With r2SCAN+SOC, we obtain for electron carriers in BaRu2Ge2 (space group Fddd) (remark: The undoped crystal's own electrons and holes change the coefficient by 10 μV/K or more up to 10²¹ per cm³ at 300 K, up to 10²¹ at 600 K and up to 10²¹ at 900 K, and the second set's often at heavier doping and lower temperature too. Those values, of which some even have their sign reversed, hang on the overlap, and on giving electrons and holes the same relaxation time. HSE06 gives these bands no gap) a thermopower S with 1e+18 carriers/cm³ at 900 K of 17 μV/K, a thermopower S with 1e+19 carriers/cm³ at 900 K of 17 μV/K, a thermopower S with 1e+20 carriers/cm³ at 900 K of 14 μV/K and a thermopower S with 1e+21 carriers/cm³ at 900 K of -21 μV/K.

Calculations on electrons in HoPtSb (space group F-43m) with r2SCAN+SOC (remark: The undoped crystal's own electrons and holes change the coefficient by 10 μV/K or more up to 10¹⁸ per cm³ at 600 K and up to 10¹⁹ at 900 K, and the second set's often at heavier doping and lower temperature too. Those values hang on the gap, and on giving electrons and holes the same relaxation time. In the DFT code and without spin-orbit coupling, HSE06 gives these bands a gap of 0.74 eV) yield a thermopower S with 1e+18 carriers/cm³ at 900 K of -3 μV/K, a thermopower S with 1e+19 carriers/cm³ at 900 K of -174 μV/K, a thermopower S with 1e+20 carriers/cm³ at 900 K of -286 μV/K and a thermopower S with 1e+21 carriers/cm³ at 900 K of -165 μV/K.